Simulation summary

1. A15 V₃Ir: HISS computed VBM–CBM gap 0.00 eV; vs observed: band gap 0 eV (A15, a metal, no gap)
2. BaNi2As2 (space group C2/c): r2SCAN meta-GGA occupation n_4p per As atom 4.1, arsenic 4p band centre (filled states only, Fermi level at zero) -3.61 eV
3. Mg5Sn3 (space group Cmmm): r2SCAN meta-GGA second-order elastic constant C11 75.7 GPa, second-order elastic constant C12 27.8 GPa, second-order elastic constant C13 38.7 GPa, second-order elastic constant C22 53.4 GPa, second-order elastic constant C23 18.0 GPa, second-order elastic constant C33 83.7 GPa
4. rock-salt lutetium bismuthide (space group Fm3̄m): HSE06+SOC S (undoped, τ ∝ 1/DOS, 300 K) -1 uV/K, S (undoped, τ ∝ 1/DOS, 600 K) -3 uV/K, S (undoped, τ ∝ 1/DOS, 900 K) -3 uV/K
5. FrPt₂Se₃ (space group R3̄m): r2SCAN+rVV10 m_e* (DOS) 1.0 m_e, conduction-band effective DOS at 300 K 2.6e+19 cm^-3, spacing of the two lowest CBs 0.53 eV, hole mass 1.9 m_e, effective hole mass for density of states calculations 7.6 m_e, VB effective density of states at 300 K 5.3e+20 cm^-3
6. Rb₂KPdF₆ (space group I4/m): r2SCAN meta-GGA a 6.161 Å, length of lattice vector c 9.437 Å, ρ 3.990 g/cm³, average nearest-neighbour interatomic distance 2.250 Å, mean nearest-neighbour (NN) separation for fluorine 2.039 Å; vs observed: Rb2KPdF6 (tetragonal, I4/mmm): density 4.06 g/cm³ (298 K, X-ray)
7. KLaZnS₃ (space group Pnma): r2SCAN meta-GGA average atomic basin volume of potassium from Bader analysis 20.4 Å^3, average atomic basin volume of lanthanum from Bader analysis 21.2 Å^3, average atomic basin volume of zinc from Bader analysis 13.0 Å^3, average atomic basin volume of sulfur from Bader analysis 30.4 Å^3
8. La₂MgNi₄As₃ (space group P4̄m2): r2SCAN meta-GGA electronic density of states at the Fermi level N(E_F) 0.61 per eV per atom
9. BiAs3S6 (space group P21/m): r2SCAN+rVV10 valence-band separation E_v1 − E_v2 0.14 eV
10. BaAu₂GeSeS₃ (space group P1), n-type carriers: r2SCAN+SOC (remark: The undoped crystal's own electrons and holes change the coefficient by 10 μV/K or more up to 10¹⁸ per cm³ at 900 K, and the second set's often at heavier doping and lower temperature too. Those values hang on the gap, and on giving electrons and holes the same relaxation time. r2SCAN usually makes a gap too narrow. HSE06 gives these bands a gap of 1.44 eV) max. power factor/τ (Seebeck magnitude ≥ 100 μV/K, T = 300 K) 4.6 ×10¹⁰ W/(m K² s)
11. Hg₃ZnSTe₃ (space group R3m): DFT-LDA bulk modulus B_0 51 GPa
12. ScV₆Ga₆ (space group Immm): r2SCAN meta-GGA computed VBM–CBM gap 0.00 eV
13. lithium orthovanadate (space group Pnma): r2SCAN meta-GGA hull distance 5 meV/atom, atomization energy per atom 5.14 eV atom⁻¹, ρ 2.63 g/cm³
14. A-site-ordered perovskite SrCu₃Ru₄O₁₂, Mössbauer hyperfine parameters of 99Ru: r2SCAN meta-GGA Ru isomer shift δ (vs. Ru metal) -0.36 mm/s, eQV_zz(Ru) 0.02 mm/s, EFG V_zz (Ru) 0.24 ×10²¹ V/m², asymmetry parameter η of the Ru EFG tensor 0.00
15. Y₅SiS₅ (space group C2/m): r2SCAN meta-GGA volume-normalized absorption cross section of a small nanosphere in water (400–700 nm) 11 μm²/μm³, volume-normalized absorption cross section of a small nanosphere in water (700–1350 nm) 10 μm²/μm³
16. HfZrNb₂Sn₂ (space group I4mm): r2SCAN meta-GGA volume 21.1 Å3/atom
17. KNa7(C2O4)4 (space group P1), (12-1) surface: r2SCAN+rVV10 specific surface energy 0.36 J/m²
18. (021)-oriented CsLaCuTe₃ surface (space group Cmcm): r2SCAN+rVV10 (remark: perhaps lowered by a distortion) specific surface energy 0.35 J/m²
19. Na₂Pt(BO₃)₂ (space group R3̄): r2SCAN+SOC r2SCAN gap with SOC 2.56 eV
20. La₄SnSb₂ (space group I4̄2d): r2SCAN meta-GGA volume 33.4 Å3/atom
21. BaGeSe2 (space group Pmc21), at 600 K: r2SCAN+rVV10 size of cubic forces relative to harmonic forces in per cent for classical thermal motion 29, percentage contribution of four-phonon processes to the scattering of heat-carrying phonons 10, percentage of κ_lat carried by phonon coherences 15
22. Ni₂IrCu (space group Cmmm): r2SCAN meta-GGA modulus of elasticity in shear 106 GPa, tensile modulus 277 GPa, lateral contraction ratio ν 0.31, ρ 13.1 g/cm³, K 239 GPa, universal anisotropy factor A_U 0.82
23. Fr₂AuO₂ (space group I4/mmm): r2SCAN+rVV10 DOS at E_F with SOC 0.44 per eV per atom
24. InCrO4 (space group Cmcm): r2SCAN+U isochoric specific heat capacity (298 K) 0.482 J g⁻¹ K⁻¹
25. Ti₄Co₂Ga₅ (space group P2/m): r2SCAN meta-GGA resistivity × MFP, worst axis 56.4 ×10⁻¹⁶ Ω m²
26. Rb₂TlCd₂F₇ (space group I4/mmm): r2SCAN meta-GGA minimum Cd–F interatomic distance 2.20 Å, minimum Rb–F interatomic distance 2.73 Å, minimum Tl–F interatomic distance 3.10 Å
27. 1T-platinum disulfide (space group P3̄m1), Cl substituting for S: r2SCAN+rVV10 with HSE06 band edges photoluminescence linewidth at 300 K for recombination of a valence-band hole with the defect in charge state 0 0.28 eV
28. BeCdO₂ (space group I4̄2d): GLLB-SC computed E_g^dir 3.090 eV
29. ScHf₄Rh₅ (space group P4/mmm): r2SCAN meta-GGA ħω_p (intraband, unscreened) 6.03 eV, unscreened plasma energy (minimum over polarisation directions) 5.97 eV, energy of the lowest plasmon mode 12.25 eV, quasi-static Q_LSPR (−ε_1/ε_2) at 633 nm 0.54, total solar absorptance of an opaque surface 40 %, visible transmittance T_vis at a film thickness of 10 nm 53 %
30. MgNb₂S₄ (space group Pnnm), neutral S vacancy, Wyckoff position 4g (0.33, 0.87, 0), S-rich limit: r2SCAN meta-GGA ΔE_f 3.78 eV
31. I41/amd BaCu2O2(100) on R-3m GeSb2Te4(0001): r2SCAN+rVV10 with HSE06 band edges valence-band offset (BaCu₂O₂ minus GeSb₂Te₄) -0.57 eV
32. SrNiPdO₄ (space group Imma): HSE06 hybrid DFT largest unsigned sphere-projected magnetic moment among nickel sites 1.71 Bohr magnetons